At the DFT (r2SCAN) level, ordered Al0.5Ga0.5Te (space group P4/nmm) (remark: doubtful: the k-mesh, or the interpolation on it, may be too coarse) shows a N(E) within ~0.2 eV of EF of 0.407 states/eV per atom.

According to r2SCAN+rVV10, C20H12FIO2S (space group P-1) has an average partial charge on carbon by Bader partitioning of 0.04 e, an average partial charge on hydrogen by Bader partitioning of 0.08 e, an average partial charge on oxygen by Bader partitioning of -1.24 e, an average partial charge on sulfur by Bader partitioning of 1.40 e, an average partial charge on iodine by Bader partitioning of 0.09 e and an average partial charge on fluorine by Bader partitioning of -0.69 e.

According to DFT (r2SCAN), Mg2Ag5Zn2 (space group P-6m2) has a calculated band-gap energy of 0.00 eV.

According to HSE06 with spin–orbit coupling, CB electrons in fcc LaH3 has a thermopower at room temperature for a doping level of 1e+18 cm⁻³ of -442 μV K⁻¹, a thermopower at room temperature for a doping level of 1e+19 cm⁻³ of -336 μV K⁻¹, a thermopower at room temperature for a doping level of 1e+20 cm⁻³ of -168 μV K⁻¹ and a thermopower at room temperature for a doping level of 1e+21 cm⁻³ of -80 μV K⁻¹.

According to DFT (r2SCAN), ordered CuBSe1.5S0.5 (space group C2) (T/K = 600) has a frequency below which phonons contribute 50% of κL in 100 nm grains of 56 1/cm and a frequency below which phonons contribute 90% of κL in 100 nm grains of 157 1/cm.

At the hybrid DFT (HSE06) level, Rb2PtI4Cl2 (space group C2/m) shows a calculated band-gap energy of 1.27 eV.

According to r2SCAN+rVV10, quasi-harmonic to first order, Li3P (space group Fm-3m) has a r²SCAN orientation-averaged coefficient of linear thermal expansion at room temperature of 36.4 10⁻⁶/K, a r2SCAN Grüneisen parameter γ at room temperature of 1.84 and a thermal pressure coefficient αK_T at room temperature calculated with r²SCAN of 4.80 MPa/K.

At the DFT (r2SCAN) level, Li2GdTmF8 (space group I-4) shows a net moment μ_net not counting the thulium 4f electrons of 7 μB per formula unit and a magnetisation without the thulium 4f contribution of 0.57 T.

At the r2SCAN+rVV10 level, C5H6ClN3 (space group P21/c) shows a principal component of the electric field gradient at the chlorine site of 33.7 ×10²¹ V/m², a chlorine electric field gradient (EFG) asymmetry parameter of 0.16, an abs(CQ) for Cl of 66.7 MHz and a highest pure quadrupole resonance frequency of chlorine of 33.5 MHz.

According to DFT (r2SCAN), Gd3AsS5Cl2 (space group Cc) has a ΔE_hull of 0.0 meV per atom, a cohesive energy of 4.87 eV per atom and a theoretical density of 5.16 g/cc.

According to r2SCAN, from the optical spectrum, Sc3Ti2N4 (space group P-3m1) has a free-carrier plasma energy of 2.92 eV.

At the Boltzmann equation in r2SCAN, with W's mass set to 96 level, DyWB4 (space group Pbam) (temperature: 300, mass of: W, mass: 96.0) shows a share of κ_lat due to interband phonon tunnelling at room temperature (r2SCAN, Boltzmann equation, mass substitution on one element) of 0.76 %, a r2SCAN BTE 4ph share of heat-carrying phonon scattering at room temperature with mass substitution on one element of 1.3 %, a mean free path Λ50 at which the normalized cumulative κ_lat reaches 0.5 (r²SCAN BTE, one element's mass modified, T = 300 K) of 308.3 nm, a BTE-calculated LTC along the a axis at room temperature using r2SCAN with one element assigned a different mass of 31.08 W/m·K, a r2SCAN lattice thermal conductivity κ_lat in the b direction at room temperature from the Boltzmann transport equation with one element's mass altered of 29.21 W/m·K and a lattice thermal conductivity along the c axis at room temperature (BTE, r2SCAN, one element's mass modified) of 38.51 W/m·K.